Computed values

* Pd-Ag-Cu compound Pd₂AgCu₃ (P4/mmm): r2SCAN+rVV10+SOC volume of the conventional unit cell (Z = 1) 80.21 Å³
* IrP₃O₉ (Cc): HSE06 hybrid DFT volume of the conventional unit cell (156 atoms) 1917 Å³
* MgCo2Sn (Fm-3m): r2SCAN meta-GGA volume of the conventional unit cell (16 atoms) 229.8 Å³
* ferroelectric LiTaO₃: PET-MAD-S 1.6 (machine-learned potential) volume of the conventional unit cell (hexagonal axes, Z = 6) 314.2 Å³, volume per atom 10.47 Å³
* Pd₃Be₂P (palladium beryllium phosphide) (P4/mmm): GGA-PBEsol volume of the conventional unit cell (Z = 2) 161.4 Å³, volume per atom 13.45 Å³
* HfOS (Pnma): r2SCAN+rVV10 volume of the conventional unit cell 191.9 Å³, number of atoms in the cell 12, volume per atom 15.99 Å³
* AgBeN (P21/c): GGA-PBEsol volume of the conventional unit cell 137.5 Å³, number of atoms in the cell 12, volume per atom 11.46 Å³
* h-YInO₃: r2SCAN meta-GGA volume of the conventional unit cell (30 atoms) 420.3 Å³
* BaYTeSeH (Pmmm): HSE06 hybrid DFT volume of the conventional unit cell 144.6 Å³, number of formula units Z 1
* In3GaS4 (P21/m): r2SCAN+rVV10 volume of the conventional unit cell (16 atoms) 368.6 Å³
* RaTiO₃ (radium titanium oxide) (R3m): r2SCAN+rVV10 volume of the conventional unit cell (hexagonal axes, Z = 3) 204.8 Å³
* La5Zn2Ga (I4/mcm): r2SCAN meta-GGA volume of the conventional unit cell (32 atoms) 951.4 Å³
* VW₃Ge₂Si₆ (Cm): PET-OMat-S (machine-learned potential) volume of the conventional unit cell 334.5 Å³, number of formula units Z 2
* CdP (cadmium phosphide) (Pbca): PET-MAD-S 1.6 (machine-learned potential) volume of the conventional unit cell (16 atoms) 343.8 Å³, volume per atom 21.49 Å³
* Hf-Al compound Hf₂Al (I4/mcm): PET-OMat-S (machine-learned potential) volume of the conventional unit cell (Z = 4) 244.5 Å³
* Li-Rh-In compound LiRh₆In₅ (C2/m): GGA-PBEsol volume of the conventional unit cell 376.6 Å³, number of formula units Z 2
* FeB-type LaSi: GGA-PBE volume of the conventional unit cell (8 atoms) 205.4 Å³
* Nb-Au-Ag compound NbAu₄Ag (P4/mmm): r2SCAN meta-GGA volume of the conventional unit cell 104.7 Å³, number of formula units Z 1, volume per atom 17.46 Å³
* Pd-Ni-Al compound PdNi₂Al₃ (P4/mmm): GGA-PBEsol volume of the conventional unit cell 75.14 Å³, number of formula units Z 1
* SbGa2AlN4 (P-42m): revPBE volume of the conventional unit cell 109.4 Å³, number of atoms in the cell 8
* ScSF (P4/nmm): r2SCAN meta-GGA volume of the conventional unit cell 82.44 Å³, number of formula units Z 2, volume per atom 13.74 Å³
* SiO2 (C2): DFT-LDA volume of the conventional unit cell (Z = 8) 396.5 Å³
* Fe3Pt2Ni (C2/m): GGA-PBEsol volume of the conventional unit cell 152.6 Å³, number of formula units Z 2, volume per atom 12.72 Å³
* double perovskite Cs₂KBiF₆: HSE06 hybrid DFT volume of the conventional unit cell 908.0 Å³, number of formula units Z 4